r2SCAN+rVV10 with HSE06 band edges predicts that an As interstitial in monoclinic As$_2$Se$_3$ (P2$_1$/c, no. 14) (remark: further charges may be stable) has a (3+/2+) triple donor level above the valence band of 0.36 eV, a (3+/2+) triple donor level below the conduction band of 1.64 eV, a (2+/+) double donor level above the valence band of 0.50 eV and a (2+/+) double donor level below the conduction band of 1.50 eV. r2SCAN with HSE06 band edges gives a Li-on-Hg substitution in InHg$_2$CuS$_4$ (Pmn2$_1$, no. 31) an acceptor ionization energy (0/−) of 0.03 eV and a (0/−) acceptor level below the conduction band of 0.69 eV. r2SCAN with HSE06 band edges predicts that a P-on-Si substitution in low clinoenstatite MgSiO$_3$ (site 4e at 0.05 0.16 0.82) has a (+/−) transition level above the valence band of 4.88 eV and a (+/−) transition level below the conduction band of 1.85 eV. HSE06 predicts that Ag on the Mg site in InMg$_2$AgSe$_4$ (I$\bar{4}$2m, no. 121) has an acceptor ionization energy (0/−) of 0.67 eV and a (0/−) acceptor level below the conduction band of 1.54 eV. HSE06 predicts that interstitial Ba in LiBa2ReN4 (P21/m) (remark: further charges may be stable) has a (2+/+) double donor level above the valence band of 2.61 eV, a (2+/+) double donor level below the conduction band of 0.21 eV, a (+/0) donor level above the valence band of 2.77 eV and a donor ionization energy (+/0) of 0.05 eV. HSE06 predicts that a Sc vacancy in ScYRb$_2$Te$_4$ (P2/m, no. 10) has a (−/3−) transition level above the valence band of 0.81 eV and a (−/3−) transition level below the conduction band of 0.96 eV. r2SCAN gives a pair made of a Mg-on-Hf substitution and a La-on-Hf substitution in monoclinic HfO$_2$ (P2$_1$/c, no. 14) (remark: the host may rearrange around La_Hf–Mg_Hf(0); the host may rearrange around La_Hf–Mg_Hf(-1)) an acceptor ionization energy (0/−) of 0.20 eV. HSE06 predicts that a pair made of the H interstitial and a N-on-O substitution in monoclinic ZrO$_2$ (remark: N_O–H_i(+5) may not be converged) has a (5+/2+) transition level above the valence band of 1.22 eV and a (5+/2+) transition level below the conduction band of 3.99 eV. DD-RSH-CAM gives F on Se's site in MoSeS (P-3m1) a (+/0) donor level above the valence band of 0.31 eV and a donor ionization energy (+/0) of 0.93 eV. r2SCAN+rVV10 with HSE06 band edges gives the H interstitial in ordered Hg$_{0.25}$Cd$_{0.75}$S (P$\bar{4}$3m, no. 215) a (+/0) donor level above the valence band of 1.65 eV and a donor ionization energy (+/0) of 0.01 eV. HSE06 predicts that an In-on-Cd substitution in SnCdAg$_2$SeS$_3$ (Cm, no. 8) has a (+/0) donor level above the valence band of 1.11 eV and a donor ionization energy (+/0) of 0.02 eV. r2SCAN with HSE06 band edges predicts that an O vacancy in rhombohedral In$_2$O$_3$ (remark: further charges may be stable) has a (2+/+) double donor level above the valence band of 2.46 eV, a (2+/+) double donor level below the conduction band of 0.27 eV, a (+/0) donor level above the valence band of 2.60 eV and a donor ionization energy (+/0) of 0.14 eV.